crystal	symmetry	theory	calculated band gap in one spin channel [eV]
MnCu₂TlS₄	I4̄2m	HSE06	1.55
Mn₄YS₈	R3̄m	HSE06	1.68
Sr3Fe2RuO9	P-3m1	HSE06	2.80
In₃NiNa₄O₈	R3̄m	HSE06	4.05
NbPtNiO₆	P4₂nm	HSE06	2.76
TcK₆P₄	P6₃mc	HSE06	1.31
Eu₄KS₅	C2/m	HSE06	3.40
Mn2TeSe2	Immm	HSE06	1.90
PdK₆F₁₂	R3̄	HSE06	4.76
Cu₃CeCl₈	C2/m	HSE06	5.51
Ag₅F₈	C2/m	HSE06	2.70
PuCr₂Tl₃Se₆	C2/m	HSE06	1.00